| compound | symmetry | functional | remark | result |
|---|---|---|---|---|
| Sn2In2Au | No. 42 | PET-OMAD-S (machine-learned potential) | doubtful | volume of the conventional unit cell 475.8 Å³; number of formula units Z 4; volume per atom 23.79 Å³ |
| K2BiNbO6 | Fm-3m | r2SCAN | - | volume of the conventional unit cell (40 atoms) 543.1 Å³ |
| Hf4NbC5 | R-3m | PBE | - | volume of the conventional unit cell (hexagonal axes, Z = 3) 369.0 Å³; volume per atom 12.30 Å³ |
| Gd2Fe17N3 | R-3m | r2SCAN | - | volume of the conventional unit cell (hexagonal axes) 829.0 Å³; number of formula units Z 3 |
| γ-Ca3P2O8 | - | PBEsol | - | volume of the conventional unit cell (hexagonal axes) 440.8 Å³; number of atoms in the cell 39 |
| Mo2FeAgO8 | No. 13 | r2SCAN+rVV10 | - | volume of the conventional unit cell (24 atoms) 280.1 Å³ |
| Ga32O47S | No. 5 | B3LYP | - | volume of the conventional unit cell 1611 Å³; number of formula units Z 2 |
| α-Zr(HPO3)2 | P-3 | r2SCAN | - | volume of the conventional unit cell (Z = 1) 144.3 Å³ |
| LuRb4SbCl12 | No. 123 | r2SCAN+rVV10 | - | volume of the conventional unit cell 511.2 Å³; number of atoms in the cell 18; volume per atom 28.40 Å³ |
| TcNb2B2 | No. 127 | r2SCAN | - | volume of the conventional unit cell (10 atoms) 119.3 Å³ |
| NdK3Sb2O6 | No. 164 | r2SCAN | - | volume of the conventional unit cell 235.3 Å³; number of formula units Z 1 |
| Cd4Se3Te | Cmmm | HSE06 | - | volume of the conventional unit cell 388.6 Å³; number of atoms in the cell 16 |
| CuAu-ordered Ga2PAs | - | GFN1-xTB (tight binding) | - | volume of the conventional unit cell 92.71 Å³; number of atoms in the cell 4 |
| Pt5Mo3 | No. 123 | HSE06 | - | volume of the conventional unit cell (8 atoms) 119.8 Å³ |
| double perovskite Sr2AlTaO6 | Fm-3m | r2SCAN | - | volume of the conventional unit cell 472.4 Å³; number of formula units Z 4 |
| BeSe | No. 129 | LDA | - | volume of the conventional unit cell 69.84 Å³; number of atoms in the cell 4 |